We ran DFT (r2SCAN) on MgCo₄P₂ (P4₂/mnm) and found that its unit cell volume is 164.2 Å³, its number of formula units Z is 2 and its volume per atom is 11.73 Å³. When Ti₂MoWGe₄Si₄ (C222) is calculated with PET-OMAD-S (machine-learned potential), the volume of the unit cell is 342.9 Å³ and the number of formula units Z is 2. When Sr2ScAgF8 (I4/mmm) is calculated with r2SCAN+D3(BJ)-ATM, the unit-cell volume is 343.1 Å³, the number of formula units Z is 2 and the volume per atom is 14.30 Å³. When SnSi₂₃O₄₈ (C2) is calculated with DFT (r2SCAN), the unit cell volume (Z = 2) is 1843 Å³ and the volume per atom is 12.80 Å³. When Ba₂ZrTiSe₆ (P3̄m1) is calculated with SevenNet-0 (machine-learned potential), the unit cell volume is 283.3 Å³, the number of formula units Z is 1 and the volume per atom is 28.33 Å³. When VPt₃Zn₂ (P4/mmm) is calculated with DFT (r2SCAN), the conventional cell volume (Z = 1) is 84.79 Å³. When Sc3Co4Zn (R-3m) is calculated with DFT (r2SCAN), the cell volume V (hexagonal axes, Z = 3) is 334.7 Å³. When LiHgSI (Pna2₁) is calculated with r2SCAN+rVV10, the cell volume V is 447.0 Å³ and the number of formula units Z is 4. We ran EAM (force field) on PtAg₅ (C2/m) and found that its cell volume is 195.6 Å³, its number of formula units Z is 2 and its volume per atom is 16.30 Å³. We ran DFT (LDA) on TiV2Si2 (P4/mbm) and found that its volume of the unit cell is 131.1 Å³, its number of formula units Z is 2 and its volume per atom is 13.11 Å³. When Mn3Pb (P63/mmc) is calculated with DFT (r2SCAN) (remark: doubtful), the unit cell volume is 145.5 Å³ and the number of atoms in the cell is 8. We ran PET-MAD-S 1.6 (machine-learned potential) on Fr4HgP2 (R-3m) and found that its unit cell volume (hexagonal axes, 21 atoms) is 947.6 Å³ and its volume per atom is 45.12 Å³. We ran PET-OMAD-S (machine-learned potential) on LaY₅Bi₆ (C2/m) and found that its unit cell volume (Z = 2) is 750.3 Å³. When FeCo₂Pd (C2/m) is calculated with DFT-PBEsol, the unit-cell volume (Z = 2) is 96.17 Å³. We ran SevenNet-l3i5 (machine-learned potential) on Hf5SiN8 (R-3m) and found that its volume of the conventional unit cell (hexagonal axes, Z = 3) is 522.8 Å³. When Ba₂NI (P6₃/mmc) is calculated with r2SCAN+rVV10, the unit cell volume (Z = 2) is 244.9 Å³. We ran DFT-PBEsol on In₄AlSb₅ (I4̄m2) and found that its cell volume is 669.1 Å³ and its number of formula units Z is 2. When PbCdSeTe (R3m) is calculated with DFT (LDA), the conventional cell volume (hexagonal axes) is 322.3 Å³ and the number of formula units Z is 3. We ran SevenNet-l3i5 (machine-learned potential) on BaSr₂Zn₃O₆ (C2) and found that its volume of the unit cell (Z = 2) is 393.8 Å³. When m-GaTe is calculated with BLYP (remark: it relaxed far from the starting structure), the unit cell volume is 1392 Å³, the number of formula units Z is 12 and the volume per atom is 58.00 Å³. We ran DFT (LDA) on SrNiMnZn (R3m) and found that its unit cell volume (hexagonal axes, 12 atoms) is 231.9 Å³. When Na2MgGeBr6 (R3) is calculated with r2SCAN+rVV10, the cell volume (hexagonal axes) is 828.0 Å³, the number of formula units Z is 3 and the volume per atom is 27.60 Å³. When ordered GaTe₀.₅S₀.₅ (P6₃mc) is calculated with DFT (LDA), the cell volume V is 198.0 Å³ and the number of atoms in the cell is 8. We ran DFT (r2SCAN) on Y₂Tc₂O₇ (Fd3̄m) and found that its cell volume (88 atoms) is 1067 Å³. When Cu₄₈AlSn₁₅ (Fmm2) is calculated with DFT (r2SCAN), the cell volume V (Z = 4) is 3566 Å³. We ran DFT (r2SCAN) on In₂Al₂NSb₃ (Pmm2) and found that its unit cell volume (Z = 1) is 206.6 Å³. We ran DFT (r2SCAN) on RbK₂ScV₂O₈ (P3̄m1) and found that its conventional cell volume (Z = 1) is 217.4 Å³. We ran MACE-MPA-0 (machine-learned potential) on Ag₃Cd₂AsO₆ (C2/m) and found that its volume of the unit cell is 357.7 Å³, its number of atoms in the cell is 24 and its volume per atom is 14.90 Å³. When Er₃Ir₁₁B₄ (Cmmm) is calculated with DFT-PBE, the volume of the conventional unit cell (36 atoms) is 532.8 Å³. We ran DFT-PBEsol on ScAsO4 (I41/a) and found that its volume of the conventional unit cell is 245.5 Å³, its number of atoms in the cell is 24 and its volume per atom is 10.23 Å³. When Cu₄SnPbTe₆ (Cm) is calculated with DFT-PBEsol, the volume of the conventional unit cell is 682.4 Å³ and the number of atoms in the cell is 24. We ran DFT (r2SCAN) on LiLa₂AgO₂Se₂ (P4̄m2) and found that its volume of the conventional unit cell is 156.7 Å³, its number of formula units Z is 1 and its volume per atom is 19.59 Å³.